{"formula": "CePd2Al3", "sg": "P6/mmm", "xc": "DFT (r2SCAN)", "reflectance (450 nm) [%]": 38, "reflectance (550 nm) [%]": 43, "reflectance (633 nm) [%]": 58, "reflectance (650 nm) [%]": 59}
{"formula": "Hf", "sg": "Fm-3m", "xc": "DFT (r2SCAN)", "interband ε2 (0.5 eV)": 8.8, "interband ε2 (0.75 eV)": 17, "interband ε2 (1 eV)": 25, "interband ε2 (1.25 eV)": 33, "interband ε2 (1.5 eV)": 23, "interband ε2 (2 eV)": 13}
{"formula": "Na3Bi2UTe6 (sodium bismuth uranium telluride)", "sg": "C2/m, monoclinic", "xc": "r2SCAN+rVV10", "mean Bader basin volume (Na) [Å³]": 10.3, "mean Bader basin volume (Bi) [Å³]": 26.3, "mean Bader basin volume (U) [Å³]": 24.6, "mean Bader basin volume (Te) [Å³]": 47.2}
{"formula": "GaAlNBi", "sg": "Pmn21, orthorhombic", "xc": "hybrid DFT (HSE06)", "remark": "doubtful: it includes the strain energy of another functional's geometry", "formation energy [eV/atom]": -0.15}
{"formula": "Cs4CrGeBr12", "sg": "R-3m, rhombohedral", "case": "uniaxial strain ε = -3% along [0001]", "xc": "DFT (PBEsol)", "net magnetic moment [μB/atom]": 0.12}
{"formula": "Co-Ir-Pd compound CoIrPd", "sg": "Pmmn, orthorhombic", "xc": "DFT (r2SCAN)", "states at the Fermi level per eV per atom of its element (Co 3d)": 1.02, "states at the Fermi level per eV per atom of its element (Ir 5d)": 0.97, "states at the Fermi level per eV per atom of its element (Pd 4d)": 0.53}
{"formula": "Sc6C2O3N", "sg": "C2/m", "xc": "DFT (r2SCAN)", "field gradient Vzz (C) [×10²¹ V/m²]": 0.22, "field gradient's asymmetry (C)": 0.00, "field gradient Vzz (N) [×10²¹ V/m²]": 0.80, "field gradient's asymmetry (N)": 0.02, "quadrupole coupling size (N) [MHz]": 0.396, "highest NQR line (N) [MHz]": 0.299}
{"formula": "Ba-Ag-Ga compound BaAg2Ga", "sg": "P63/mmc, hexagonal", "xc": "DFT (r2SCAN)", "colour CIELAB (L*)": 85, "colour CIELAB (a*)": -9, "colour CIELAB (b*)": 21, "colour CIELAB (C*)": 23}
{"formula": "Li3MgTi6V2N12", "sg": "P-1, triclinic", "case": "double counting: following, bands: pbesol, kelvin: 600", "xc": "PBEsol+DMFT at 600 K", "magnetic ions' share of the states at the poorer edge of the gap by DMFT, taken as 0 if there is no gap or a wide band sets it [%]": 0.00}
{"formula": "YRhTeO6", "sg": "P-31c, trigonal", "case": "at T = 300 K", "xc": "DFT (r2SCAN)", "median free path (heat carriers) [nm]": 56, "median speed (heat carriers) [km/s]": 3.1, "median lifetime (heat carriers) [ps]": 16}
{"formula": "Ba7Ir12B12", "sg": "R-3m", "xc": "DFT (r2SCAN)", "permittivity at 633 nm (ε1)": 11, "permittivity at 633 nm (ε2)": 13}
{"formula": "Rb3Nd2TbS6 (rubidium neodymium terbium sulfide)", "sg": "C2/m, monoclinic", "xc": "r2SCAN+rVV10", "remark": "4f levels left out", "energy above hull [meV/atom]": 3, "density [g/cm³]": 4.36}